{"formula": "Ti3Nb2C3N2", "sg": "R3m", "xc": "r2SCAN with the coupling to phonons", "r2SCAN electronic specific heat coefficient γ, including any spin-orbit correction [mJ/(mol K²)]": 3.54}
{"formula": "CaTi4Rh5", "sg": "P4/mmm", "xc": "r2SCAN with the coupling to phonons", "r2SCAN electronic specific heat coefficient γ, including any spin-orbit correction [mJ/(mol K²)]": 39.05}
{"formula": "In5O2", "sg": "P-3m1", "case": "spin-orbit: if heavy", "xc": "r2SCAN with the coupling to phonons", "r2SCAN electronic specific heat coefficient γ, including any spin-orbit correction [mJ/(mol K²)]": 10.05}
{"formula": "RbTi3Bi5", "sg": "P6/mmm", "xc": "Eliashberg theory (on r2SCAN's linear response, with PBEsol's spin-orbit correction)", "r2SCAN electronic specific heat coefficient γ, including any spin-orbit correction [mJ/(mol K²)]": 15.96, "Tc (anisotropic Eliashberg, r2SCAN, any SOC correction included) [K]": 0.5, "dimensionless e-ph coupling constant": 0.43, "superconducting Tc within the isotropic approximation to Eliashberg theory [K]": 0.4, "intrinsic London penetration depth from r²SCAN, with any correction for spin-orbit coupling [nm]": 68, "ξ_clean (r²SCAN, incl. spin-orbit coupling correction, if any) [nm]": 1403}
{"formula": "Mo-Zn compound MoZn7", "sg": "Fm-3m", "xc": "r2SCAN with the coupling to phonons", "r2SCAN electronic specific heat coefficient γ, including any spin-orbit correction [mJ/(mol K²)]": 6.55}
{"formula": "Sc-Mg-Pd compound Sc3Mg2Pd3", "sg": "P6_3/mcm", "xc": "r2SCAN with the coupling to phonons", "r2SCAN electronic specific heat coefficient γ, including any spin-orbit correction [mJ/(mol K²)]": 30.22}
{"formula": "Y2Hf2N3", "sg": "C2/m", "xc": "Eliashberg theory (on r2SCAN's linear response, with PBEsol's spin-orbit correction)", "r2SCAN electronic specific heat coefficient γ, including any spin-orbit correction [mJ/(mol K²)]": 6.65, "Tc (anisotropic Eliashberg, r2SCAN, any SOC correction included) [K]": 1.1, "dimensionless e-ph coupling constant": 0.37, "isotropic Eliashberg Tc (r2SCAN, SOC-corrected where applicable) [K]": 0.2, "intrinsic London penetration depth from r²SCAN, with any correction for spin-orbit coupling [nm]": 90, "ξ_clean (r²SCAN, incl. spin-orbit coupling correction, if any) [nm]": 1496}
{"formula": "scandium oxide Sc5O6", "sg": "C2/m", "case": "spin-orbit: if heavy", "xc": "r2SCAN with the coupling to phonons", "r2SCAN electronic specific heat coefficient γ, including any spin-orbit correction [mJ/(mol K²)]": 9.74}
{"formula": "Nb2CS MAX phase", "sg": "P63/mmc", "xc": "r2SCAN with the coupling to phonons", "r2SCAN electronic specific heat coefficient γ, including any spin-orbit correction [mJ/(mol K²)]": 8.34}
{"formula": "Sc4Te4Se", "sg": "C2/m", "xc": "Eliashberg theory (on r2SCAN's linear response, with PBEsol's spin-orbit correction)", "r2SCAN electronic specific heat coefficient γ, including any spin-orbit correction [mJ/(mol K²)]": 14.14, "Tc (anisotropic Eliashberg, r2SCAN, any SOC correction included) [K]": 0.3, "dimensionless e-ph coupling constant": 0.38, "superconducting Tc within the isotropic approximation to Eliashberg theory [K]": 0.2, "intrinsic London penetration depth from r²SCAN, with any correction for spin-orbit coupling [nm]": 84, "ξ_clean (r²SCAN, incl. spin-orbit coupling correction, if any) [nm]": 2164}
{"formula": "scandium beryllium silicide ScBeSi", "sg": "P6_3/mmc", "case": "spin-orbit: if heavy", "xc": "r2SCAN with the coupling to phonons", "r2SCAN electronic specific heat coefficient γ, including any spin-orbit correction [mJ/(mol K²)]": 3.81}
{"formula": "YC", "sg": "C2/m", "xc": "r2SCAN with the coupling to phonons", "r2SCAN electronic specific heat coefficient γ, including any spin-orbit correction [mJ/(mol K²)]": 4.71}
{"formula": "calcium scandium platinum phosphide Ca2ScPt7P3", "sg": "I-4m2", "xc": "Eliashberg theory (on r2SCAN's linear response, with PBEsol's spin-orbit correction)", "r2SCAN electronic specific heat coefficient γ, including any spin-orbit correction [mJ/(mol K²)]": 12.19, "Tc (anisotropic Eliashberg, r2SCAN, any SOC correction included) [K]": 0.0, "dimensionless e-ph coupling constant": 0.32, "superconducting Tc within the isotropic approximation to Eliashberg theory [K]": 0.0, "r2SCAN λ⟨ω²⟩ with spin-orbit correction where applied [meV²]": 137, "Allen-Dynes logarithmic average frequency ωln (r2SCAN, any SOC correction included) [meV]": 14.1}
{"formula": "hafnium niobium carbide HfNb2C3", "sg": "P-3m1", "xc": "Eliashberg theory (on r2SCAN's linear response, with PBEsol's spin-orbit correction)", "r2SCAN electronic specific heat coefficient γ, including any spin-orbit correction [mJ/(mol K²)]": 6.10, "Tc (anisotropic Eliashberg, r2SCAN, any SOC correction included) [K]": 7.0, "dimensionless e-ph coupling constant": 0.69, "superconducting Tc within the isotropic approximation to Eliashberg theory [K]": 7.2, "relative spread of the superconducting gap over the Fermi surface (r2SCAN, with any SOC correction) [%]": 19, "intrinsic London penetration depth from r²SCAN, with any correction for spin-orbit coupling [nm]": 48}
{"formula": "Ca-In-Ga compound Ca2InGa", "sg": "Fm-3m", "case": "spin-orbit: if heavy", "xc": "r2SCAN with the coupling to phonons", "r2SCAN electronic specific heat coefficient γ, including any spin-orbit correction [mJ/(mol K²)]": 7.13}
{"formula": "zirconium tin silicide ZrSnSi", "sg": "C2/c", "xc": "Eliashberg theory (on r2SCAN's linear response, with PBEsol's spin-orbit correction)", "r2SCAN electronic specific heat coefficient γ, including any spin-orbit correction [mJ/(mol K²)]": 3.33, "Tc (anisotropic Eliashberg, r2SCAN, any SOC correction included) [K]": 0.6, "dimensionless e-ph coupling constant": 0.44, "superconducting Tc within the isotropic approximation to Eliashberg theory [K]": 0.6, "intrinsic London penetration depth from r²SCAN, with any correction for spin-orbit coupling [nm]": 47, "ξ_clean (r²SCAN, incl. spin-orbit coupling correction, if any) [nm]": 1300}